Calculated properties

compound & method & remark & result \\
\hline
amorphous Ge31Si22Te30Se17 & r2SCAN+rVV10 & a learned potential made the glass & average Z*(Ge) 1.26 e; average Z*(Se) -1.77 e; average Z*(Si) 1.45 e; average Z*(Te) -1.37 e \\
amorphous BiNbTiOx (Bi:Nb:Ti = 58:35:7) & r2SCAN+rVV10 & a learned potential made the glass & average Z*(Bi) 4.35 e; average Z*(Nb) 5.85 e; average Z*(O) -2.60 e; average Z*(Ti) 4.90 e \\
amorphous Ge–As–Se (31 at.% Ge, 28 at.% As and 41 at.% Se) & r2SCAN+rVV10 & a learned potential made the glass & average Z*(As) 0.09 e; average Z*(Ge) 2.06 e; average Z*(Se) -1.60 e \\
amorphous Nb27Te73 oxide & r2SCAN+rVV10 & a learned potential made the glass & average Z*(Nb) 6.50 e; average Z*(O) -2.36 e; average Z*(Te) 4.51 e \\
amorphous HfMgOx (Hf:Mg = 50:50) & r2SCAN+rVV10 & a learned potential made the glass & average Z*(Hf) 4.70 e; average Z*(Mg) 2.09 e; average Z*(O) -2.26 e \\
amorphous Si-O-N (N/(N+O) = 0.38) & r2SCAN+rVV10 & a learned potential made the glass; the cells have voids & average Z*(N) -2.14 e; average Z*(O) -1.80 e; average Z*(Si) 3.24 e \\
amorphous tin indium oxide (Sn0.68In0.32O1.84) & r2SCAN+rVV10 & a learned potential made the glass & average Z*(In) 3.39 e; average Z*(O) -2.10 e; average Z*(Sn) 4.09 e \\
amorphous HfAlZrOx (Hf:Al:Zr = 53:25:22) & r2SCAN+rVV10 & a learned potential made the glass & average Z*(Al) 3.05 e; average Z*(Hf) 4.94 e; average Z*(O) -2.39 e; average Z*(Zr) 5.00 e \\
amorphous Hf61La31Zr8 oxide & r2SCAN+rVV10 & a learned potential made the glass & average Z*(Hf) 4.91 e; average Z*(La) 4.24 e; average Z*(O) -2.54 e; average Z*(Zr) 4.95 e \\
amorphous Ge–Sb–Te–Se (21 at.% Ge, 10 at.% Sb, 9 at.% Te and 60 at.% Se) & r2SCAN+rVV10 & a learned potential made the glass & average Z*(Ge) 2.45 e; average Z*(Sb) 2.67 e; average Z*(Se) -1.33 e; average Z*(Te) 0.38 e \\
amorphous Ta56Nb44 oxide & r2SCAN+rVV10 & a learned potential made the glass & average Z*(Nb) 6.17 e; average Z*(O) -2.52 e; average Z*(Ta) 6.32 e \\
amorphous AlPOx (Al:P = 75:25) & r2SCAN+rVV10 & a learned potential made the glass & average Z*(Al) 2.81 e; average Z*(O) -1.71 e; average Z*(P) 3.55 e \\
amorphous Hf-La-O-N (cation ratio Hf:La = 74:26, N/(N+O) = 0.27) & r2SCAN+rVV10 & a learned potential made the glass & average Z*(Hf) 4.75 e; average Z*(La) 4.32 e; average Z*(N) -3.22 e; average Z*(O) -2.66 e \\
amorphous TaBiOx (Ta:Bi = 80:20) & r2SCAN+rVV10 & a learned potential made the glass & average Z*(Bi) 4.45 e; average Z*(O) -2.54 e; average Z*(Ta) 6.21 e \\
amorphous Si78Ge12Al10 oxide & r2SCAN+rVV10 & a learned potential made the glass & average Z*(Al) 2.60 e; average Z*(Ge) 3.07 e; average Z*(O) -1.61 e; average Z*(Si) 3.20 e \\
amorphous Si63Ge26Nb11 oxide & r2SCAN+rVV10 & a learned potential made the glass & average Z*(Ge) 3.33 e; average Z*(Nb) 4.48 e; average Z*(O) -1.69 e; average Z*(Si) 3.37 e \\